Calculated properties

Cu-Al compound CuAl5 in #12 by EAM (force field) => volume per atom 15.9 Å3/atom
RbLiMg3O4 in Cm by GGA-PBEsol => volume per atom 12.7 Å3/atom
MnPt2Cu in I4/mmm by r²SCAN => DOS(EF) (with SOC) 0.40 per eV per atom, atomization energy per atom with SOC 4.82 eV/atom
C4H8Cl3MnN in #36 by r²SCAN+rVV10 => ∂Eg/∂p -130 meV/GPa, calculated hydrostatic deformation potential of the gap (dE_g/dlnV) 2.29 eV, calculated dE_g^dir/d ln V 2.20 eV, fractional change in magnetic moment per fractional change in volume 0.04, bulk modulus B 17.6 GPa
Ga5P2As2Sb in #119 by DFT-LDA => ΔHf -0.28 eV/atom
Sc3InP in Pm-3m by r²SCAN => shear modulus of elasticity 53.1 GPa, Young's modulus E 129 GPa, ν 0.22, ρ 4.01 g/cm^3, bulk modulus B 76.1 GPa, elastic anisotropy index Aᵁ 1.2
lanthanum oxybromide in #129 by r²SCAN => Fröhlich coupling constant α for electrons 2.95, stabilisation energy of the electron polaron 121 meV, electron-polaron mass m_pol 1.6 mₑ, Fröhlich coupling constant α for holes 3.44, polaron binding energy Ep (holes) 143 meV
La2MgAu4Sn in P-3m1 by r²SCAN => shear modulus of elasticity 19.3 GPa, Young's modulus E 53.6 GPa, ν 0.39, ρ 10.6 g/cm^3, bulk modulus B 81.2 GPa, elastic anisotropy index Aᵁ 0.25
cobalt manganese chromium oxide CoMnCr2O6 in #146 by r²SCAN+U => effective density of states for holes at T = 300 K 6.6e+20 cm⁻³, splitting between the top valence band and the next same-spin band 0.02 eV, absolute energy difference between the majority- and minority-spin VBMs 0.67 eV
non-crystalline HfSiO4, vanadium dopant on a Hf site, mean value for the sites sampled by HSE (remark: this method missed its lab check; a learned potential made the glass) => vertical defect level above Ev, charge state +1 to 0 3.19 eV, EC − Et, vertical transition +1 → 0 2.74 eV, vertical defect level above Ev, charge state 0 to +1 0.58 eV, EC − Et, vertical transition 0 → +1 5.36 eV, vertical defect level above Ev, charge state 0 to -1 4.77 eV, EC − Et, vertical transition 0 → -1 1.17 eV
HfTe in P4/nmm by r²SCAN+D4 => charge-current spin polarization Pj (majority spin positive) 0.00 %, rms electron velocity at the Fermi level 3.43 10⁵ m/s, a-axis plasma energy ħω_p 2.78 eV, Drude plasma frequency for E ∥ b 2.78 eV, ωp (E ∥ c) 2.09 eV, smallest unscreened plasma frequency for any polarisation direction 2.09 eV
hexagonal tungsten trioxide in #191, electrons in the conduction band by HSE06 with spin–orbit coupling => thermopower S with 1e+18 carriers/cm³ at 300 K -475 μV/K, thermopower S with 1e+19 carriers/cm³ at 300 K -291 μV/K, thermopower S with 1e+20 carriers/cm³ at 300 K -148 μV/K, thermopower S with 1e+21 carriers/cm³ at 300 K -25 μV/K
scandium nickel germanide Sc2NiGe2 in #12 by r²SCAN (remark: metallic, and in good metals electrons carry most of the heat) => bulk-to-shear modulus ratio 1.73, longitudinal speed of sound 5.94 km/s, transverse wave speed cT 3.40 km/s, Debye-averaged speed of sound 3.77 km/s, characteristic Debye temperature Θ 437 K, glass limit of κ_lat 1.1 W/(m·K)
calcium niobium oxide CaNb2O4 in #57 by r²SCAN => most intense Raman peak 442 cm⁻¹, area percentage of the strongest Raman peak 27, absolute Raman scattering efficiency of the strongest line 680 ×10⁻⁹ per cm per sr, differential Raman cross section per unit volume summed over all lines 2500 ×10⁻⁹ per cm per sr, average ion-clamped dielectric constant 7.91
sodium aluminum oxide Na17Al5O16 in #8 by r²SCAN => bulk modulus 66 GPa
amorphous Al76Si19Zr5 oxide by r²SCAN+rVV10 (remark: a learned potential made the glass) => mass density 3.227 g/cm^3, elastic modulus 145.491 GPa, average coordination number of the cations 4.646, bond length averaged over all bonds 1.812 Å, per-atom formation energy -3.177 eV/atom
Nb6P2N in #12 by r²SCAN => bulk modulus 220 GPa
calcium copper sulfide CaCu3S3 in #148, neutral Cu-on-S antisite, 28-atom supercell by GGA-PBEsol => DOS near EF (about ±0.4 eV) 0.577 states/eV per atom
scandium rhodium silicide ScRhSi in #62, (001) facet, Sc termination above Si by r²SCAN => work function 2.95 eV
Rb2MnCrS4 in Fddd by r²SCAN+rVV10 => bulk-to-shear modulus ratio 2.00, longitudinal speed of sound 3.34 km/s, transverse wave speed cT 1.83 km/s, Debye-averaged speed of sound 2.04 km/s, characteristic Debye temperature Θ 202 K, glass limit of κ_lat 0.43 W/(m·K)
Pt-Au-Zn compound PtAuZn2 in #25 by r²SCAN => electronic DOS at the Fermi energy 0.25 per eV per atom
monoclinic hafnium oxide, In dopant on a Hf site neighboring a F interstitial by HSE (remark: In_Hf–F_i can rearrange into a lower defect; F_i can rearrange into a lower defect) => binding energy Eb (energy cost of separating the pair) for Fermi level in the middle of the gap -0.06 eV, binding energy Eb (energy cost of separating the pair) for Fermi level at the conduction band minimum -0.06 eV
half-Heusler ZrNiSn in F-43m, electrons by r²SCAN with spin–orbit coupling (remark: The undoped crystal's own electrons and holes change the coefficient by 10 μV/K or more up to 10¹⁸ per cm³ at 600 K and up to 10¹⁹ at 900 K, and the second set's often at heavier doping and lower temperature too. Those values hang on the gap, and on giving electrons and holes the same relaxation time. HSE06 gives these bands a gap of 0.58 eV) => (PF/τ)_max (300 K) 15 ×10¹⁰ W/(m K² s), (PF/τ)_max (600 K) 41 ×10¹⁰ W/(m K² s), (PF/τ)_max (900 K) 71 ×10¹⁰ W/(m K² s)
vanadium disilicide in #68 by phonons alone in r²SCAN, at 300 K => r2SCAN electron mean free path at 300 K 4.3 nm